DFT results

| crystal | symmetry | method | total magnetic moment per atom [μB/atom] |
|---|---|---|---|
| Cs2VCl5F | I4mm | r2SCAN+U+rVV10 | 0.0 |